Calculated properties

When Cs₃YF₆ (I4/mmm, No. 139) is calculated with rev-vdW-DF2, the unit cell volume (20 atoms) is 504.4 Å³ and the volume per atom is 25.22 Å³.
We ran r²SCAN on HfTi₂Au (P4/mmm, No. 123) and found that its unit cell volume (Z = 1) is 73.16 Å³.
When ThAl (Cmcm) is calculated with r²SCAN, the unit cell volume (8 atoms) is 216.1 Å³.
When La2AuO2F3 (C2/m) is calculated with HSE06, the unit cell volume (16 atoms) is 293.9 Å³ and the volume per atom is 18.37 Å³.
When SnSi7 (P-43m) is calculated with optB88-vdW, the unit cell volume is 177.0 Å³ and the number of atoms in the cell is 8.
When RbFeF₆ (R-3, No. 148) is calculated with r²SCAN+U, the unit cell volume (hexagonal axes) is 355.4 Å³ and the number of atoms in the cell is 24.
When GeSb₂Te₄ (R3m, No. 160) is calculated with r²SCAN+rVV10, the unit cell volume (hexagonal axes, 21 atoms) is 654.7 Å³.
When Ga4Y3N7 (R3m) is calculated with GGA-PBEsol, the unit cell volume (hexagonal axes) is 483.2 Å³ and the number of atoms in the cell is 42.
We ran r²SCAN on Rh₂Si (Pnma, No. 62) and found that its unit cell volume is 157.8 Å³ and its number of atoms in the cell is 12.
When UAl₃ (Pm-3m, No. 221) is calculated with vdW-DF2, the unit cell volume (Z = 1) is 84.00 Å³.
When Ag₂CdSnSe₂Te₂ (C2, No. 5) is calculated with HSE06, the unit cell volume is 496.4 Å³ and the number of formula units Z is 2.
We ran r²SCAN on cubic perovskite RbTaO₃ and found that its unit cell volume (5 atoms) is 65.60 Å³.
We ran r²SCAN on LiHfAuZn (F-43m, No. 216) and found that its unit cell volume is 255.7 Å³ and its number of atoms in the cell is 16.
When Fe₂PdNiB₂ (Cm, No. 8) is calculated with GGA-PBEsol, the unit cell volume (Z = 4) is 227.3 Å³ and the volume per atom is 9.472 Å³.
When Sc₇Hf₂TaN₁₀ (P2/m, No. 10) is calculated with r²SCAN, the unit cell volume (20 atoms) is 224.6 Å³.
When KGe₂VO₆ (C2/c, No. 15) is calculated with r²SCAN+U, the unit cell volume (Z = 4) is 500.4 Å³ and the volume per atom is 12.51 Å³.
We ran GGA-PBEsol on Pd₆Al₅ (Immm, No. 71) and found that its unit cell volume is 322.7 Å³ and its number of formula units Z is 2.
When simple hexagonal Si (P6/mmm, No. 191) is calculated with SOGGA, the unit cell volume (1 atom) is 14.56 Å³.
When AuAgSn₂ (P-6m2, No. 187) is calculated with PET-OMat-S (machine-learned potential), the unit cell volume (Z = 2) is 192.0 Å³.
When wurtzite AlP (P63mc) is calculated with PET-OMAD-S (machine-learned potential), the unit cell volume (Z = 2) is 81.90 Å³ and the volume per atom is 20.47 Å³.
When InSb₂Se₄Cl (C2/m, No. 12) is calculated with r²SCAN+rVV10, the unit cell volume is 416.2 Å³ and the number of formula units Z is 2.
When NbNi2Si2 (I4/mmm) is calculated with GGA-PBEsol, the unit cell volume is 126.6 Å³ and the number of atoms in the cell is 10.
When CaMgGe2 (P21/c) is calculated with r²SCAN, the unit cell volume is 355.5 Å³ and the number of formula units Z is 4.
We ran LDA on alpha-CO (P2₁3, No. 198) and found that its unit cell volume is 117.5 Å³ and its number of formula units Z is 4.